AgSF in P1̄ was studied in r2SCAN meta-GGA, where its absorption of a small sphere in water (400 to 700 nm) equals 36 μm²/μm³ and its absorption of a small sphere in water (700 to 1350 nm) equals 6.1 μm²/μm³. PdRhCa in Imma was studied in r2SCAN meta-GGA, where its absorption of a small sphere in water (400 to 700 nm) equals 20 μm²/μm³ and its absorption of a small sphere in water (700 to 1350 nm) equals 3.8 μm²/μm³. GaCu₄Pd₇ in P3̄m1 was studied in r2SCAN meta-GGA, where its absorption of a small sphere in water (400 to 700 nm) equals 21 μm²/μm³ and its absorption of a small sphere in water (700 to 1350 nm) equals 4.6 μm²/μm³. Within r2SCAN meta-GGA, NbSc₄N₅ in Immm is found to have an absorption of a small sphere in water (400 to 700 nm) of 20 μm²/μm³ and an absorption of a small sphere in water (700 to 1350 nm) of 13 μm²/μm³. AlCu₄La₂Si₃ in P4̄m2 was studied in r2SCAN meta-GGA, where its absorption of a small sphere in water (400 to 700 nm) equals 15 μm²/μm³ and its absorption of a small sphere in water (700 to 1350 nm) equals 7.7 μm²/μm³. Zr9Cu2P4 in P4/mbm was studied in r2SCAN meta-GGA, where its absorption of a small sphere in water (400 to 700 nm) equals 15 μm²/μm³ and its absorption of a small sphere in water (700 to 1350 nm) equals 6.0 μm²/μm³. La3IrAu in Cmcm was studied in r2SCAN meta-GGA, where its absorption of a small sphere in water (400 to 700 nm) equals 24 μm²/μm³ and its absorption of a small sphere in water (700 to 1350 nm) equals 5.3 μm²/μm³. PtIrRhZr in Pmmm was studied in r2SCAN meta-GGA, where its absorption of a small sphere in water (400 to 700 nm) equals 8.0 μm²/μm³ and its absorption of a small sphere in water (700 to 1350 nm) equals 4.6 μm²/μm³. Within r2SCAN meta-GGA, Pt₂La₅Ge₅ in C2/m is found to have an absorption of a small sphere in water (400 to 700 nm) of 15 μm²/μm³ and an absorption of a small sphere in water (700 to 1350 nm) of 5.8 μm²/μm³. Within r2SCAN meta-GGA, Sr3Ag2Zn4 in C2/m is found to have an absorption of a small sphere in water (400 to 700 nm) of 27 μm²/μm³ and an absorption of a small sphere in water (700 to 1350 nm) of 6.5 μm²/μm³. Within r2SCAN meta-GGA, Ag₄CuPd₅ in P4/mmm is found to have an absorption of a small sphere in water (400 to 700 nm) of 22 μm²/μm³ and an absorption of a small sphere in water (700 to 1350 nm) of 5.8 μm²/μm³. Pb₂Cs₃Br₉ in P3̄m1 was studied in r2SCAN+rVV10, where its absorption of a small sphere in water (400 to 700 nm) equals 7.1 μm²/μm³ and its absorption of a small sphere in water (700 to 1350 nm) equals 7.3 μm²/μm³. Ta2NbCr in P4/mmm was studied in r2SCAN meta-GGA, where its absorption of a small sphere in water (400 to 700 nm) equals 12 μm²/μm³ and its absorption of a small sphere in water (700 to 1350 nm) equals 4.7 μm²/μm³. AlZn₆Y₂ in C2/m was studied in r2SCAN meta-GGA, where its absorption of a small sphere in water (400 to 700 nm) equals 15 μm²/μm³ and its absorption of a small sphere in water (700 to 1350 nm) equals 4.8 μm²/μm³. Within r2SCAN meta-GGA, FeCo3 in I4/mmm is found to have an absorption of a small sphere in water (400 to 700 nm) of 15 μm²/μm³ and an absorption of a small sphere in water (700 to 1350 nm) of 4.3 μm²/μm³. Sn₂Rh in I4/mcm was studied in r2SCAN meta-GGA, where its absorption of a small sphere in water (400 to 700 nm) equals 14 μm²/μm³ and its absorption of a small sphere in water (700 to 1350 nm) equals 5.1 μm²/μm³. ZnPtCaSr in Amm2 was studied in r2SCAN meta-GGA, where its absorption of a small sphere in water (400 to 700 nm) equals 28 μm²/μm³ and its absorption of a small sphere in water (700 to 1350 nm) equals 8.7 μm²/μm³. Within r2SCAN+rVV10, AgBaAs₂ in Cmcm is found to have an absorption of a small sphere in water (400 to 700 nm) of 22 μm²/μm³ and an absorption of a small sphere in water (700 to 1350 nm) of 7.5 μm²/μm³. AlCu₃La₃ in Cmcm was studied in r2SCAN meta-GGA, where its absorption of a small sphere in water (400 to 700 nm) equals 24 μm²/μm³ and its absorption of a small sphere in water (700 to 1350 nm) equals 4.1 μm²/μm³. Within r2SCAN meta-GGA, Ru₁₂Ca₂P₇ in P6̄ is found to have an absorption of a small sphere in water (400 to 700 nm) of 13 μm²/μm³ and an absorption of a small sphere in water (700 to 1350 nm) of 4.2 μm²/μm³. Within r2SCAN meta-GGA, MgCu2Al in P63/mmc is found to have an absorption of a small sphere in water (400 to 700 nm) of 17 μm²/μm³ and an absorption of a small sphere in water (700 to 1350 nm) of 5.1 μm²/μm³. Zn₂Cu₂La in I4/mmm was studied in r2SCAN meta-GGA, where its absorption of a small sphere in water (400 to 700 nm) equals 25 μm²/μm³ and its absorption of a small sphere in water (700 to 1350 nm) equals 3.1 μm²/μm³. Within r2SCAN meta-GGA, Ga₂Cu₂CaSr in P3̄m1 is found to have an absorption of a small sphere in water (400 to 700 nm) of 43 μm²/μm³ and an absorption of a small sphere in water (700 to 1350 nm) of 5.3 μm²/μm³. Within r2SCAN meta-GGA, Ga₂CuIr₄Sc in P4/mmm is found to have an absorption of a small sphere in water (400 to 700 nm) of 9.8 μm²/μm³ and an absorption of a small sphere in water (700 to 1350 nm) of 5.9 μm²/μm³. Within r2SCAN meta-GGA, Ir₇Co in Fm3̄m is found to have an absorption of a small sphere in water (400 to 700 nm) of 7.8 μm²/μm³ and an absorption of a small sphere in water (700 to 1350 nm) of 2.1 μm²/μm³. Within r2SCAN meta-GGA, Mn₃MoV₂ in P4/mmm is found to have an absorption of a small sphere in water (400 to 700 nm) of 9.9 μm²/μm³ and an absorption of a small sphere in water (700 to 1350 nm) of 5.3 μm²/μm³. Within r2SCAN meta-GGA, ZnPt₂TiLa in I4̄m2 is found to have an absorption of a small sphere in water (400 to 700 nm) of 17 μm²/μm³ and an absorption of a small sphere in water (700 to 1350 nm) of 6.3 μm²/μm³. IrRuV₆ in Amm2 was studied in r2SCAN meta-GGA, where its absorption of a small sphere in water (400 to 700 nm) equals 9.0 μm²/μm³ and its absorption of a small sphere in water (700 to 1350 nm) equals 3.0 μm²/μm³. MgInGa in P-62m was studied in r2SCAN meta-GGA, where its absorption of a small sphere in water (400 to 700 nm) equals 5.7 μm²/μm³ and its absorption of a small sphere in water (700 to 1350 nm) equals 1.6 μm²/μm³. Within r2SCAN meta-GGA, Ti₃SiC in Pnma is found to have an absorption of a small sphere in water (400 to 700 nm) of 13 μm²/μm³ and an absorption of a small sphere in water (700 to 1350 nm) of 6.7 μm²/μm³. Within r2SCAN meta-GGA, Ga₈InMg₃ in P3m1 is found to have an absorption of a small sphere in water (400 to 700 nm) of 3.7 μm²/μm³ and an absorption of a small sphere in water (700 to 1350 nm) of 1.2 μm²/μm³. PtNi₆B₃ in P2₁/m was studied in r2SCAN meta-GGA, where its absorption of a small sphere in water (400 to 700 nm) equals 17 μm²/μm³ and its absorption of a small sphere in water (700 to 1350 nm) equals 4.7 μm²/μm³.